First-principles data

[SCAN] SnZn3Te4 (P-43m, #215): cell volume = 256.5 Å³, number of formula units Z = 1, volume per atom = 32.07 Å³
[PET-MAD-S 1.6 (machine-learned potential)] VWP2 (Pmc2_1, #26): cell volume = 111.4 Å³, number of atoms in the cell = 8, volume per atom = 13.92 Å³
[HSE06+D3] Bi3O2Cl5 (P-1): cell volume = 461.0 Å³, number of formula units Z = 2
[MACE-MPA-0 (machine-learned potential)] Nb2Co3Al (P6_3/mmc, #194): cell volume = 158.4 Å³, number of atoms in the cell = 12
[GGA-PBEsol] NaCl-type CdSe: cell volume = 178.2 Å³, number of atoms in the cell = 8, volume per atom = 22.28 Å³
[PET-OMat-S (machine-learned potential)] Co2Mn (I4/mcm, #140): cell volume = 133.7 Å³, number of atoms in the cell = 12
[HSE] IrCu8 (I4/mmm): cell volume (Z = 2) = 219.8 Å³, volume per atom = 12.21 Å³
[r²SCAN+rVV10] (NH3OH)3PO4 (R3c, #161): cell volume (hexagonal axes, Z = 6) = 1057 Å³